Simulation summary

[r2SCAN+rVV10] orthorhombic C6H4CoN4O2 [#19]: energy above the convex hull = 276 meV per atom, atomization energy per atom = 5.17 eV/atom, ρ = 2.03 g/cm3
[r2SCAN + spin-orbit coupling] hexagonal RuSrO3 [#186]: MCA constant = -13.9 MJ/m³, magnetic anisotropy energy (MAE) = -6.0 meV per magnetic atom; vs experimental value: RuSrO3 (orthorhombic perovskite, Pnma): magnetic anisotropy constant = 0.64 MJ/m³
[r2SCAN meta-GGA] hexagonal GaRh3CaSi [#187]: Drude plasma energy ħΩ_p = 5.48 eV, r.m.s. Fermi speed = 6.71 ×10⁵ m/s, ρ0 × λ = 12.0 ×10⁻¹⁶ Ω m², lowest free-carrier plasma energy = 2.89 eV, highest plasma frequency ωp in any direction = 8.56 eV, ρ × λ (best axis) = 5.24 ×10⁻¹⁶ Ω m²
[r2SCAN+U] rhombohedral Re2CoBa4O12 [#166]: mean on-site force constant Φii of Ba = 103 N/m, mean on-site force constant Φii of Co = 132 N/m, mean on-site force constant Φii of Re = 744 N/m, mean on-site force constant Φii of O = 201 N/m
[CCSD(T) embedded in RPA+] corundum Al2O3, Sn interstitial migration, neutral charge state (remark: In r2SCAN a form with the displaced host atom further from the guest, or the host further rearranged, lies up to 0.4 eV below the lowest compact form; this method missed its lab check): migration barrier in all three dimensions = 2.16 eV
[r2SCAN meta-GGA] orthorhombic ScSrO [#63]: site magnetic moment (max.) = 0.08 μ_B, spontaneous magnetization = 0.00 T, magnitude of the spin polarisation of the Fermi-level density of states = 0.00 %
[r2SCAN with HSE06's shift] amorphous Ge11Te50Se39 (remark: a learned potential made the glass): refractive index at 1550 nm = 3.671
[r2SCAN+rVV10] Si–C–H glass (31 at.% Si, 35 at.% C and 34 at.% H, 1.958 g/cm3) (remark: a learned potential made the glass; this method failed its lab check; its conductivities tend to be low): AF thermal conductivity at 600 K = 0.892 W/m-K